[r2SCAN+U] Mg₃₀ZnFeO₃₂ (#123), temp. 600 K: lattice thermal conductivity within one 100 nm grain (a) = 7.8 W/(m K), lattice thermal conductivity within one 100 nm grain (b) = 7.8 W/(m K), lattice thermal conductivity within one 100 nm grain (c) = 8.2 W/(m K)
[r2SCAN+rVV10] Ba₃LaInSe₆ (#167), temp. 300 K: lattice thermal conductivity within one 100 nm grain (a) = 0.89 W/(m K), lattice thermal conductivity within one 100 nm grain (b) = 0.89 W/(m K), lattice thermal conductivity within one 100 nm grain (c) = 1.3 W/(m K)
[DFT-r2SCAN] SmEr₃S₆ (#11), temp. 600 K: lattice thermal conductivity within one 100 nm grain (a) = 1.0 W/(m K), lattice thermal conductivity within one 100 nm grain (b) = 1.8 W/(m K), lattice thermal conductivity within one 100 nm grain (c) = 1.3 W/(m K)
[DFT-r2SCAN] LaPO₄ (#63), temp. 300 K: lattice thermal conductivity within one 100 nm grain (a) = 5.2 W/(m K), lattice thermal conductivity within one 100 nm grain (b) = 5.9 W/(m K), lattice thermal conductivity within one 100 nm grain (c) = 5.2 W/(m K)